First-principles data

Task: estimate the PET-OMat-S (machine-learned potential) result for TiRuCoAl [Pmmm, no. 47].
Answer: unit-cell volume (4 atoms) 52.92 Å³

Task: estimate the r2SCAN+rVV10 result for SrCaSb [P4/nmm].
Answer: unit cell volume (Z = 2) 202.7 Å³

Task: estimate the r2SCAN+rVV10 result for K2S [P63/mmc, no. 194].
Answer: unit cell volume (Z = 2) 165.5 Å³ and volume per atom 27.59 Å³

Task: estimate the r2SCAN+D4 result for (PCl3)(POCl3) [P-1].
Answer: conventional cell volume (18 atoms) 475.0 Å³

Q: What does MACE-MPA-0 (machine-learned potential) give for hcp Pt?
A: The unit cell volume (2 atoms) is 31.75 Å³.

Q: What does PBEsol give for Cs2CrBr6 [Fm-3m]?
A: The conventional cell volume (36 atoms) is 1154 Å³.

Q: What does OFR2 give for TlGeSbCl6 [P312, no. 149]?
A: The unit cell volume (9 atoms) is 274.2 Å³.

Q: What does SevenNet-l3i5 (machine-learned potential) give for BaMo2As2 [I4/mmm, no. 139]?
A: The unit cell volume (10 atoms) is 231.5 Å³ and the volume per atom is 23.15 Å³.